When the F_i-Zr_Hf complex in m-HfO2 is calculated with PBE0 (remark: the host may rearrange around Zr_Hf–F_i(0); Zr_Hf–F_i can rearrange into a lower defect), the (0/−1) charge transition level above the VBM is 1.65 eV. When Zn4Te3Se [P-43m] is calculated with HSE06 with spin–orbit coupling, the thermoelectric power of the undoped crystal at 900 K with density-of-states scattering is -943 uV/K. When Na4MgGe2Se6 [C2] is calculated with r2SCAN, the avg. Bader charge (Na) is 0.86 e, the avg. Bader charge (Mg) is 1.68 e, the avg. Bader charge (Ge) is 0.81 e and the avg. Bader charge (Se) is -1.12 e. When ordered Mg0.5Zn0.5Se0.5Te0.5 [R3m] is calculated with PBEsol, the lowest q = 0 optical phonon frequency ν_opt (minus sign if imaginary) is 47.02 1/cm, the mean electronic dielectric constant ε_∞ is 6.652, the lattice thermal conductivity (κ_xx + κ_yy + κ_zz)/3 at 300 K is 11.32 W/(m K), the in-plane (⊥ c) lattice thermal conductivity at 300 K is 12.57 W/(m K), the average κ_L at 300 K (isotopically pure) is 11.72 W/(m K) and the isotropically averaged refractive index n(λ → ∞) is 2.579. When ZrSc2Pt3Pd3In3 [Imm2] is calculated with PET-MAD-S 1.6 (machine-learned potential), the mean atomic volume is 18 Å³ per atom. When Rb8Sb2Se [Immm] is calculated with HSE06, the calculated E_gap is 0.9 eV. When Pt3Sn2Ge2 [C2/m] is calculated with r2SCAN, the optical reflectivity R at 450 nm is 53 %, the optical reflectivity R at 550 nm is 55 %, the optical reflectivity R at 633 nm is 57 % and the optical reflectivity R at 650 nm is 57 %. When a B_i center in amorphous La–Al–O (20 at.% La, 20 at.% Al and 60 at.% O) (site-to-site average) is calculated with HSE06 (remark: this method missed its lab check; a learned potential made the glass), the vertical transition level (+2 → +3) relative to the valence band maximum is 2.04 eV, the vertical trap depth below the conduction band edge for q = +2 → +3 is 3.23 eV, the vertical transition level (+1 → +2) relative to the valence band maximum is 1.25 eV and the vertical trap depth below the conduction band edge for q = +1 → +2 is 4.01 eV. We ran r2SCAN on CaCu4O3 [I4/mmm] and found that its mean atomic volume is 11 Å³ per atom. When KBa2V2F11 [C2/m] is calculated with r²SCAN+U, the principal EFG component V_zz at the K site is -1.50 ×10²¹ V/m², the asymmetry parameter η of the K EFG tensor is 0.20, the K quadrupolar coupling constant C_Q (absolute value) is 2.18 MHz, the highest K NQR frequency is 1.10 MHz, the principal EFG component V_zz at the Ba site is -2.46 ×10²¹ V/m² and the asymmetry parameter η of the Ba EFG tensor is 0.17. We ran r²SCAN+rVV10 on ScMnInBi3 [P2] and found that its maximum on-site magnetic moment is 4.19 μB, its μ_0M is 0.29 T, its modulus of the electron spin polarization P(E_F) is 15 % and its energetic preference for ferromagnetism over the lowest-lying alternative ordering is 12 meV per magnetic atom. We ran TM on CdO [Fm-3m] and found that its DOS within ~0.4 eV of E_F is 0.289 states/eV per atom. When TaTiCN [Imm2] is calculated with MACE-MPA-0 (machine-learned potential), the lowest q = 0 optical phonon frequency ν_opt (minus sign if imaginary) is 134.3 1/cm. When YFeO4 [I41/amd] is calculated with r²SCAN+U, the E_f is -2.2 eV atom⁻¹. When C2H7GdO8S [P-1] is calculated with r²SCAN+rVV10, the modulus of elasticity in shear is 24.9 GPa, the Young's modulus (Y) is 64.5 GPa, the Poisson ratio is 0.30, the density is 3.36 g/cm³, the bulk modulus B is 51.7 GPa and the universal anisotropy factor A_U is 1.2. When the 121Sb Mössbauer spectrum of Cs3Sb2 [C2/c] is calculated with r²SCAN+rVV10, the antimony isomer shift referenced to InSb is -0.08 mm/s, the e²qQ for Sb is -11.44 mm/s, the principal EFG component V_zz at the Sb site is 26.1 ×10²¹ V/m² and the asymmetry parameter η of the Sb EFG tensor is 0.87. When Sr2LuIrO6 [P21/c] is calculated with r2SCAN, the calculated E_gap is 0.0 eV. When Mg5Ga2Bi [I4/mcm] is calculated with r2SCAN, the electron occupation of the 4s subshell per gallium atom is 1.6, the occupied Ga 4s band center relative to the Fermi level is -6.43 eV, the electron occupation of the 4p subshell per gallium atom is 3.5, the occupied Ga 4p band center relative to the Fermi level is -2.66 eV, the electron occupation of the 6s subshell per bismuth atom is 1.9 and the occupied Bi 6s band center relative to the Fermi level is -11.54 eV. We ran HSE06 on the V_N-Sc_Al complex in w-AlN and found that its net spin magnetic moment m_s at defect charge +3 is 0 μB, its net spin magnetic moment m_s at defect charge +2 is 1 μB, its net spin magnetic moment m_s at defect charge +1 is 0 μB, its net spin magnetic moment m_s at defect charge 0 is 1 μB, its net spin magnetic moment m_s at defect charge -1 is 2 μB and its net spin magnetic moment m_s at defect charge -2 is 1 μB. When amorphous hafnium zirconium oxynitride (Zr/(Hf+Zr) = 0.38, N/(N+O) = 0.47) is calculated with r²SCAN+rVV10 (remark: a learned potential made the glass), the specific heat capacity in the harmonic approximation at 500 K is 0.344 kJ/(kg K) and the specific heat capacity in the harmonic approximation at 600 K is 0.355 kJ/(kg K). When Ni5Mn3O12 [R-3] (double counting: following, bands: r2scan, kelvin: 600, wavelength: 633) is calculated with r²SCAN+DMFT at 600 K with no U on the anions, paramagnetic, at long wavelengths, the DMFT refractive index n in the long-wavelength limit is 3.06. When Sb substituting for Ti in Hf4TiS10 [P-3m1] (1 in 4) is calculated with rVV10 (remark: doubtful: the moment doesn't fit the electron count, so bands are partly filled on this k-mesh), the M_tot per cell is 0.536 μB and the maximum site-projected spin moment is 0.050 μB. When C2H14CuF8N2O4V2 [P-1] is calculated with r²SCAN+U+rVV10, the electron occupation of the 2p subshell per nitrogen atom is 3.9, the occupied N 2p band center relative to the valence band maximum is -8.24 eV, the electron occupation of the 1s subshell per hydrogen atom is 0.5, the occupied H 1s band center relative to the valence band maximum is -7.50 eV, the electron occupation of the 3d subshell per copper atom is 9.2 and the occupied Cu 3d band center relative to the valence band maximum is -2.49 eV. When Sr3Zn2Ga3 [Cmcm] is calculated with r2SCAN, the Sr 4d contribution to N(E_F) in states per eV per Sr atom is 0.55, the Zn 3d contribution to N(E_F) in states per eV per Zn atom is 0.013, the Ga 4s contribution to N(E_F) in states per eV per Ga atom is 0.026 and the Ga 4p contribution to N(E_F) in states per eV per Ga atom is 0.86. We ran r2SCAN on WFe2Pt3 [P4/mmm] and found that its electron occupation of the 5d subshell per tungsten atom is 4.9, its occupied W 5d band center relative to the Fermi level is -3.32 eV, its electron occupation of the 3d subshell per iron atom is 6.5, its occupied Fe 3d band center relative to the Fermi level is -3.40 eV, its electron occupation of the 5d subshell per platinum atom is 8.9 and its occupied Pt 5d band center relative to the Fermi level is -4.21 eV. When the (001) surface of RuAl2 [I4/mmm] is calculated with PET-MAD, the E_ads(CO, molecular) (MLIP energies and geometries) is -1.23 eV. When Nd3Ni2TaO9 [P21/c] is calculated with r²SCAN+U (remark: without scattering by spins), the r2SCAN+U BTE mean phonon thermal conductivity at 300 K neglecting phonon-isotope scattering is 2.72 W/(m K). We ran r²SCAN+U+rVV10 on Cs3TiCl6 [C2/c] and found that its electron occupation of the 5p subshell per cesium atom is 6.0, its occupied Cs 5p band center relative to the valence band maximum is -7.69 eV, its electron occupation of the 3d subshell per titanium atom is 2.4, its electron occupation of the 3p subshell per chlorine atom is 5.6 and its occupied Cl 3p band center relative to the valence band maximum is -2.82 eV. We ran PBE on Laves phase CsBi2 [Fd-3m] and found that its mean atomic volume is 40 Å³ per atom. When Mg5ZnN4 [Pmmn] is calculated with r2SCAN, the VB1–VB2 splitting is 0.00 eV. We ran r²SCAN+rVV10 and r²SCAN on CuGa5Te8 [C2] and found that its second-order elastic constant C44 is 30.8 GPa, its second-order elastic constant C55 is 14.9 GPa, its second-order elastic constant C66 is 30.7 GPa, its second-order elastic constant C15 is -0.1 GPa, its second-order elastic constant C25 is 0.0 GPa and its second-order elastic constant C35 is 0.0 GPa. We ran r2SCAN on CaAg2Ga6 [Immm] and found that its spectral width of the hyperbolic regime is 0.00 eV and its mean imaginary part of the interband dielectric function from 800 to 2500 nm is 32.